Calculated properties

* CoF6FrMg (Imma, #74): r2SCAN+U ⟨q_Bader⟩(Fr) 0.96 e, ⟨q_Bader⟩(Mg) 1.80 e, ⟨q_Bader⟩(Co) 2.02 e, ⟨q_Bader⟩(F) -0.80 e
* Bi2CaO4 (C2/m, #12): r2SCAN ⟨q_Bader⟩(Ca) 1.59 e, ⟨q_Bader⟩(Bi) 1.82 e, ⟨q_Bader⟩(O) -1.31 e
* ScMg3Ag (Pnma): r2SCAN ⟨q_Bader⟩(Sc) 0.99 e, ⟨q_Bader⟩(Mg) 0.69 e, ⟨q_Bader⟩(Ag) -3.08 e
* AlBa2Ge3Mg4 (P-4m2, #115): r2SCAN ⟨q_Bader⟩(Ba) 1.18 e, ⟨q_Bader⟩(Mg) 1.46 e, ⟨q_Bader⟩(Al) -1.14 e, ⟨q_Bader⟩(Ge) -2.35 e
* C6H6N4S2 (P21/c, #14): r2SCAN+rVV10 ⟨q_Bader⟩(C) 0.43 e, ⟨q_Bader⟩(H) 0.35 e, ⟨q_Bader⟩(N) -1.29 e, ⟨q_Bader⟩(S) 0.23 e
* CeGeRbS4 (P21/m, #11): r2SCAN+rVV10 ⟨q_Bader⟩(Rb) 0.84 e, ⟨q_Bader⟩(Ce) 1.92 e, ⟨q_Bader⟩(Ge) 1.39 e, ⟨q_Bader⟩(S) -1.04 e
* F5Pd2Tl (Imma, #74): r2SCAN ⟨q_Bader⟩(Tl) 0.93 e, ⟨q_Bader⟩(Pd) 1.20 e, ⟨q_Bader⟩(F) -0.67 e
* C4Ti3W (R-3m, #166): r2SCAN ⟨q_Bader⟩(Ti) 1.80 e, ⟨q_Bader⟩(W) 1.75 e, ⟨q_Bader⟩(C) -1.78 e
* F11Li6OV2 (P1, #1): r2SCAN+U ⟨q_Bader⟩(Li) 0.92 e, ⟨q_Bader⟩(V) 2.21 e, ⟨q_Bader⟩(O) -1.06 e, ⟨q_Bader⟩(F) -0.81 e
* Pd3Cu2Au3 (Pmmm): r2SCAN ⟨q_Bader⟩(Pd) -0.05 e, ⟨q_Bader⟩(Cu) 0.40 e, ⟨q_Bader⟩(Au) -0.21 e
* NbWMo6 (P4/mmm): r2SCAN ⟨q_Bader⟩(Nb) 0.68 e, ⟨q_Bader⟩(W) -0.19 e, ⟨q_Bader⟩(Mo) -0.08 e
* Ir6MgZr5 (Immm, #71): r2SCAN ⟨q_Bader⟩(Mg) 1.61 e, ⟨q_Bader⟩(Zr) 1.72 e, ⟨q_Bader⟩(Ir) -1.70 e
* Ir3Zn22 (C2/m, #12): r2SCAN ⟨q_Bader⟩(Ir) -1.27 e, ⟨q_Bader⟩(Zn) 0.17 e
* C3Ga3Hf4V2 (C2/c, #15): r2SCAN ⟨q_Bader⟩(Hf) 1.68 e, ⟨q_Bader⟩(V) 1.22 e, ⟨q_Bader⟩(Ga) -0.96 e, ⟨q_Bader⟩(C) -2.09 e
* Bi2PuRb3S6 (C2/m, #12): r2SCAN+rVV10 ⟨q_Bader⟩(Rb) 0.80 e, ⟨q_Bader⟩(Bi) 1.38 e, ⟨q_Bader⟩(Pu) 1.83 e, ⟨q_Bader⟩(S) -1.16 e
* InMgPt6 (P4/mmm, #123): r2SCAN ⟨q_Bader⟩(Mg) 1.66 e, ⟨q_Bader⟩(Pt) -0.47 e, ⟨q_Bader⟩(In) 1.14 e
* Cl12K4RhSb (P4/mmm, #123): r2SCAN+rVV10 ⟨q_Bader⟩(K) 0.88 e, ⟨q_Bader⟩(Rh) 1.01 e, ⟨q_Bader⟩(Sb) 2.34 e, ⟨q_Bader⟩(Cl) -0.57 e
* AsMg2Pd8 (P4/mmm, #123): r2SCAN ⟨q_Bader⟩(Mg) 1.62 e, ⟨q_Bader⟩(Pd) -0.43 e, ⟨q_Bader⟩(As) 0.22 e
* ordered ScMg0.5Zn1.5 (P4/mmm, #123): r2SCAN ⟨q_Bader⟩(Sc) 1.43 e, ⟨q_Bader⟩(Mg) 1.53 e, ⟨q_Bader⟩(Zn) -1.46 e
* LaCrUO6 (P-31c): r2SCAN+U ⟨q_Bader⟩(La) 2.28 e, ⟨q_Bader⟩(Cr) 1.87 e, ⟨q_Bader⟩(U) 2.98 e, ⟨q_Bader⟩(O) -1.19 e
* Mg3Rh5Si6 (Pmmn): r2SCAN ⟨q_Bader⟩(Mg) 1.62 e, ⟨q_Bader⟩(Rh) -1.59 e, ⟨q_Bader⟩(Si) 0.51 e
* Na5NpO6 (C2/m, #12): r2SCAN ⟨q_Bader⟩(Na) 0.87 e, ⟨q_Bader⟩(Np) 2.85 e, ⟨q_Bader⟩(O) -1.20 e
* Sc3Zr3IrTe2 (P-62m): r2SCAN ⟨q_Bader⟩(Sc) 1.39 e, ⟨q_Bader⟩(Zr) 0.79 e, ⟨q_Bader⟩(Ir) -2.87 e, ⟨q_Bader⟩(Te) -1.83 e
* InMn5Ti6 (Immm, #71): r2SCAN ⟨q_Bader⟩(Ti) 0.99 e, ⟨q_Bader⟩(Mn) -0.97 e, ⟨q_Bader⟩(In) -1.11 e